Within r²SCAN, O8SrTiV2 (C2/m) is found to have a net moment of 0.00 μB per formula unit.
barium lutetium tantalate (Ba2LuTaO6) (I4/m) was studied in r²SCAN, where its total spin moment equals 0.00 μB per formula unit.
Within r2SCAN+rVV10, Cu3KSe2 (P-3m1) is found to have a magnetic moment per formula unit of 0.00 μB.
Within r²SCAN, C6Cs2KMnN6 (P21/c) is found to have a total magnetic moment per formula unit of 2.00 μB.
AlCoIrTi (P4mm) was studied in GGA-PBEsol (remark: doubtful; another spin order may be lower), where its net magnetic moment equals 0.80 μB/formula unit.
Within GGA-PBE, As2BaCr2 (I4/mmm) (remark: not the ground state) is found to have a total magnetic moment of 4.54 μB per formula unit.
Within SCAN, FeNiPt6 (P4/mmm) is found to have a net magnetic moment of 6.27 μB per formula unit.
SeTi2 (P63/mmc) was studied in r²SCAN, where its net moment equals 0.00 μB/formula unit.
Within r2SCAN+rVV10, GeIn2Se5 (P-1) is found to have a net moment of 0.00 μB/formula unit.
GdSi (Pnma) was studied in HSE06+D3 (remark: in its own antiferromagnetic order), where its total magnetic moment equals 0.00 μB/formula unit.
Within r2SCAN+rVV10, O10SiSn4 (P21) is found to have a magnetic moment per formula unit of 0.00 μB.
U2Pt2In (P4/mbm) was studied in OFR2 (remark: not the ground state), where its total spin moment equals 3.77 μB per formula unit.